According to r²SCAN, MgHfS3 (No. 70) has a conventional cell volume (Z = 16) of 1699 Å³.

According to SevenNet-0 (machine-learned potential), KNCO (R3m) has a cell volume (hexagonal axes, Z = 3) of 248.1 Å³.

At the PBE level, TiTa2NbC4 (No. 160) shows a conventional cell volume (hexagonal axes) of 263.6 Å³, a number of atoms in the cell of 24 and a volume per atom of 10.99 Å³.

According to r²SCAN, Ba3ZrTi2O9 (No. 35) has a conventional cell volume (Z = 2) of 409.5 Å³.

At the r2SCAN+U level, PbCuF5 (No. 2) shows a volume of the conventional unit cell of 204.8 Å³ and a number of formula units Z of 2.

According to r²SCAN, ThCu2Si2 (No. 139) has a unit cell volume of 165.3 Å³, a number of atoms in the cell of 10 and a volume per atom of 16.53 Å³.

At the SevenNet-l3i5 (machine-learned potential) level, Cd2MnS2Se (No. 156) (remark: not the ground state) shows a cell volume V of 156.4 Å³, a number of formula units Z of 1 and a volume per atom of 26.07 Å³.

According to HSE06, TeO2 (Fdd2) has a cell volume (24 atoms) of 388.8 Å³ and a volume per atom of 16.20 Å³.

According to r²SCAN, Ta4N3 (No. 69) has a unit cell volume of 329.2 Å³, a number of formula units Z of 4 and a volume per atom of 11.76 Å³.

According to PBEsol, Ni2In2Ga (P-3m1) has a unit-cell volume of 79.75 Å³ and a number of atoms in the cell of 5.

According to PBE, Y3AlO6 (No. 146) has a conventional cell volume (hexagonal axes, 30 atoms) of 385.8 Å³.

According to SevenNet-l3i5+D3(BJ) (machine-learned potential), ScAlN2 (No. 156) has a volume of the unit cell of 49.13 Å³ and a number of atoms in the cell of 4.